First-principles data

Ni2O(PO4) [Pnma] by r²SCAN+U → volumetric mass density 4.59 g/cm^3
orthorhombic Ba₃Zn₁₁ [Immm, #71] by r²SCAN → R(450 nm) 61 %, R(550 nm) 60 %, R(633 nm) 62 %, R(650 nm) 62 %
triclinic RbOsHBr₆ [P1, #1] by r²SCAN+rVV10 → average Bader charge of Rb 0.87 e, average Bader charge of Os 1.12 e, average Bader charge of H 0.28 e, average Bader charge of Br -0.38 e
amorphous TeO₂, interstitial Cl, site-averaged by HSE06 (remark: this method missed its lab check; a learned potential made the glass) → vertical charge transition level above the VBM, charge 0 to +1 0.21 eV, vertical trap depth below the conduction band edge for q = 0 → +1 3.69 eV, vertical charge transition level above the VBM, charge 0 to -1 2.07 eV, vertical trap depth below the conduction band edge for q = 0 → -1 1.85 eV
triclinic Ta₇(P₂O₇)₈ [P1̄, #2] by r²SCAN → Bader volume averaged over Ta sites 9.6 Å³, Bader volume averaged over P sites 2.9 Å³, Bader volume averaged over O sites 16.9 Å³
tetragonal Mg₂Pt₉Sn [P4/mmm, #123] by r²SCAN → Fermi-level DOS including spin-orbit effects 0.73 per eV per atom
orthorhombic Y₃GaS₆ [Cmc2₁, #36] by r²SCAN → static dielectric constant κ 12.8
cubic Nb₆SnBi [Pm3̄, #200] by r²SCAN → ε″ (interband, 3 eV) 22, ε″ (interband, 5 eV) 9.0
CsCaI2Cl [P4/mmm] by r²SCAN+rVV10 → ΔE_hull 28 meV/atom, cohesive energy (E_coh) 3.55 eV atom⁻¹, volumetric mass density 3.79 g/cm^3, heat of formation with spin-orbit effects included -2.101 eV atom⁻¹
trigonal Nb₃VSn₂C₂ [P3m1, #156] by r²SCAN → hyperbolic bandwidth 0.00 eV, average interband ε₂ between 800 and 2500 nm 38
LiCl(100)/In₂Ge₂O₇(111) interface, lattice match 2 by r²SCAN+rVV10 with HSE06 band edges → valence band discontinuity ΔEv (positive if higher in LiCl) 0.765 eV, conduction band discontinuity ΔEc (positive if higher in LiCl) 4.78 eV
monoclinic TiVRh [P2/c, #13], 20 GPa by HSE06 → electronic DOS in a window of about ±0.4 eV centered on the Fermi energy 0.595 states/eV per atom